Task: estimate the r²SCAN+rVV10 result for Pbcn V2C(010) on P63mc ZnO(10-10).
Answer: minimum distance across the interface d$_{min}$ 1.88 Å and interfacial dipole -0.77 eV

Q: What does r²SCAN give for matlockite (PbClF) (P4/nmm)?
A: The mean atoms-in-molecules (AIM) charge on Pb is 1.51 e, the mean atoms-in-molecules (AIM) charge on Cl is -0.71 e and the mean atoms-in-molecules (AIM) charge on F is -0.80 e.

Task: estimate the r²SCAN result for In$_{3}$Rh$_{2}$Y$_{3}$ (P$\bar{6}$2m).
Answer: mean atoms-in-molecules (AIM) charge on Y 1.62 e, mean atoms-in-molecules (AIM) charge on Rh -1.60 e and mean atoms-in-molecules (AIM) charge on In -0.55 e

Task: estimate the r²SCAN+rVV10 result for the (011) facet of Ba$_{2}$H$_{4}$Pd (P1) (remark: may be polar).
Answer: surface energy per unit area 0.68 J/m2

Q: What does r²SCAN+rVV10 give for As$_{2}$Sr$_{2}$Zn (Cmc2$_{1}$) (300 K)?
A: The median free path ℓ of the phonons that carry heat is 19 nm, the thermal-conductivity-weighted median phonon group velocity is 2.2 km/s and the median relaxation time of heat-carrying phonons is 7.6 ps.

Task: estimate the r²SCAN+rVV10 with HSE06 band edges result for In vacancy in Ba3In2P4 (C2/c) (remark: further charges may be stable).
Answer: (3+/1+) defect level above the top of the valence band 0.24 eV, (3+/1+) defect level below the bottom of the conduction band 1.58 eV, (1+/1-) defect level above the top of the valence band 0.75 eV, (1+/1-) defect level below the bottom of the conduction band 1.07 eV, (1-/3-) defect level above the top of the valence band 1.03 eV and (1-/3-) defect level below the bottom of the conduction band 0.79 eV

Task: estimate the r²SCAN result for IrMg$_{2}$Zn (Pmmn).
Answer: hyperbolic spectral bandwidth Δ(ħω) 0.00 eV and mean interband ε″ (800–2500 nm) 36

Task: estimate the r²SCAN result for KCd(CO3)F (P-6c2).
Answer: F-site V$_{zz}$ 7.99 ×10²¹ V/m² and EFG asymmetry parameter η at the F site 0.00

Q: What does HSE06 give for F$_{6}$MnSnTl$_{2}$ (R$\bar{3}$)?
A: The calculated bandgap is 3.18 eV.

Task: estimate the r²SCAN shifted to the HSE06 gap result for Cs2TiO2S (Cmcm).
Answer: refractive index for 589 nm light polarised parallel to the a-axis 1.98, refractive index along the b axis at 589 nm 2.14 and index of refraction for c-polarized light (589 nm) 2.08

Task: estimate the MACE-MPA-0 (machine-learned potential) result for NiB4 (R-3m) (+2% biaxial strain in the (0001) plane, other dimensions held).
Answer: lowest optical phonon frequency at Γ (imaginary shown as negative) 189.3 cm⁻¹

Task: estimate the r²SCAN+SOC result for CoNi$_{4}$Rh$_{4}$ (I4/mmm).
Answer: μ$_{orb}$ of Co (spins ∥ c) 0.073 Bohr magnetons, μ$_{orb}$ of Ni (spins ∥ c) 0.055 Bohr magnetons, Co orbital moment for magnetization along the a axis 0.070 Bohr magnetons and Ni orbital moment for magnetization along the a axis 0.052 Bohr magnetons

Task: estimate the r²SCAN+rVV10 result for C$_{26}$H$_{28}$Cl$_{2}$CuN$_{4}$Se$_{4}$ (P$\bar{1}$).
Answer: DOS effective mass m$_{d}$* of the conduction band 11 mₑ, conduction band effective density of states N$_{c}$ at 300 K 9.6e+20 per cm³, CB1–CB2 separation within the CBM spin channel 1.13 eV, hole mass 16 mₑ, hole density-of-states effective mass 9.2 mₑ and effective density of states in the valence band at 300 K 7e+20 per cm³

Task: estimate the r²SCAN result for Co$_{2}$FeMnP$_{2}$ (Pmc2$_{1}$).
Answer: resistivity × MFP, worst axis 63.2 ×10⁻¹⁶ Ω m² and current spin polarization 46 %

Q: What does r²SCAN+rVV10 give for rhombohedral LiTaO$_{3}$(11$\bar{2}$0) deposited on monoclinic ZrO$_{2}$(110)?
A: The work of separation (WoS) is 2.33 J/m2, the minimum distance across the interface d$_{min}$ is 1.98 Å and the interfacial dipole is 1.57 eV.

Task: estimate the a fit to the RPA's screening (on r²SCAN's bands) result for AgHg2InS4 (I-42m).
Answer: range-separation parameter 1.21 Å⁻¹